formula; symmetry; method; remark; result
MgK₂B₄N₄H₂₀; I4₁/a; HSE06; -; computed band gap 6.3 eV
CrLi₇N₄; P4₂/nmc; r2SCAN; -; "Néel temperature 11 K; T_MF 16 K; Weiss constant θ -24 K; bandwidth of the spin-wave dispersion 10 meV; max. magnon speed 4.0 km s⁻¹"
Mn₅OF₁₁; P1; Boltzmann equation in r2SCAN+U; without scattering by spins; "r2SCAN+U anisotropy ratio (max/min) of the lattice thermal conductivity at 300 K 1.64; lattice thermal conductivity κ_l along the lowest-conductivity direction, calculated with r²SCAN+U at 300 K 1.02 W/m·K; average lattice thermal conductivity at 300 K from the Boltzmann transport equation with r2SCAN+U 1.36 W/m·K"
C-terminated MoC (0001)–Al (001) interface; -; r2SCAN+rVV10; -; metal–substrate distance 1.04 angstrom